{"formula": "CaSc2Te4", "sg": "P2/m", "case": "electrons", "xc": "HSE06 + spin-orbit coupling", "Seebeck coefficient at 300 K (doping 1e+18 per cm³) [μV/K]": -442, "Seebeck coefficient at 300 K (doping 1e+19 per cm³) [μV/K]": -250, "Seebeck coefficient at 300 K (doping 1e+20 per cm³) [μV/K]": -105, "Seebeck coefficient at 300 K (doping 1e+21 per cm³) [μV/K]": -37}
{"formula": "m-zirconium oxide", "case": "zirconium-site magnesium complexed with zirconium-site yttrium", "xc": "HSE06", "remark": "the host may rearrange around Mg_Zr–Y_Zr(+2); the host may rearrange around Mg_Zr–Y_Zr(+1)", "transition level above valence band (+2/+1) [eV]": 0.24, "transition level below conduction band (+2/+1) [eV]": 4.97}
{"formula": "Sr2VWO6", "sg": "C2/m", "xc": "r2SCAN+U", "elastic constant (C46) [GPa]": -13.6}
{"formula": "VNb3Si2C2", "sg": "P3m1", "xc": "SevenNet-0 (machine-learned potential)", "formation energy [eV per atom]": -0.57}
{"formula": "Sr3IrO6", "sg": "P21/c", "xc": "r²SCAN", "volume [Å³ per atom]": 14.7}
{"formula": "Pu3NpRb4S8", "sg": "R-3m", "xc": "r2SCAN+rVV10", "formation energy [eV per atom]": -1.95}
{"formula": "Ag2CaGeS4", "sg": "I222", "xc": "PBEsol", "lowest optical phonon at the zone centre (negative if imaginary) [cm⁻¹]": 46.68}
{"formula": "discandium carbide (Sc2C)", "sg": "P-3m1", "case": "temperature: 300 K", "xc": "r²SCAN", "frequency below which heat is carried (50%) [cm-1]": 107, "frequency below which heat is carried (90%) [cm-1]": 187}